First-principles data

Within rev-vdW-DF2, TlCuHg2O4 in I4/m, no. 87 is found to have a net magnetic moment μ of 0.00 μ_B/atom.
Rb5Tl2Pb2F11 in I4/mmm, no. 139 was studied in r2SCAN, where its net magnetic moment μ equals 0.00 μ_B/atom.
ScVC2 in R-3m, no. 166 (without spin polarization) was studied in r2SCAN, where its E_f equals -0.57 eV atom⁻¹.
Within r2SCAN, ThRhC in P42/mmc, no. 131 is found to have a volume of 18.1 Å^3/atom.
Within r2SCAN+rVV10, PbTa2O6 in Amm2, no. 38 is found to have an E_f of -2.77 eV atom⁻¹.
Within r2SCAN, W2CoBeSi2 in Ama2 is found to have a volume of 11.7 Å^3/atom.
Within r2SCAN, Ti2Cu5In in R-3m, no. 166 is found to have a mass density of 7.98 g/cm^3, a cohesive energy of 4.02 eV atom⁻¹ and an electronic density of states at the Fermi level N(EF) of 0.44 per eV per atom.
KEuSiS4 in P21, no. 4 was studied in PBE, where its largest atomic magnetic moment equals 6.38 Bohr magnetons, its net magnetization equals 0.38 T, its absolute spin polarisation at the Fermi level equals 100 % and its FM stabilisation energy against the most favourable competing order equals 2 meV per magnetic atom.